First-principles data

- GaNbO4 (gallium niobium oxide) in C2/m, #12: r2SCAN cell volume 299.8 Å³, number of formula units Z 4
- ordered GaTe0.5Se0.5 in P-6m2, #187: PET-OMat-S+D3(BJ) (machine-learned potential) cell volume (8 atoms) 217.6 Å³
- Fe-Pt-Ni compound FePt3Ni2 in P-1, #2: EAM (force field) cell volume (12 atoms) 152.1 Å³, volume per atom 12.67 Å³
- Ag2CuGeS4 in I-4: r2SCAN cell volume 332.0 Å³, number of formula units Z 2
- Ca7O2Sb3 in I4/mmm, #139: r2SCAN cell volume (24 atoms) 579.1 Å³, volume per atom 24.13 Å³
- Nd-Cu-Sn compound Nd3Cu4Sn4 in Immm, #71: r2SCAN+rVV10 cell volume 474.1 Å³, number of atoms in the cell 22
- Al4CO3S in Cmc21, #36: MACE-MPA-0+D3(BJ) (machine-learned potential) cell volume (36 atoms) 478.3 Å³
- MgZnCo2F10 (magnesium zinc cobalt fluoride) in C2, #5: SevenNet-0 (machine-learned potential) cell volume 353.4 Å³, number of formula units Z 2
- fluorite-type CoSi2 in Fm-3m, #225: RPBE cell volume (12 atoms) 156.1 Å³
- As2CaO8Ti in C2/m, #12: MACE-MPA-0 (machine-learned potential) cell volume (24 atoms) 332.1 Å³
- Ag2Ba2GaPbZn4 in C2, #5: r2SCAN cell volume (20 atoms) 479.4 Å³, volume per atom 23.97 Å³
- Fe-Co-Ni compound FeCoNi2 in R-3m, #166: SevenNet-l3i5 (machine-learned potential) cell volume (hexagonal axes, 12 atoms) 130.9 Å³, volume per atom 10.91 Å³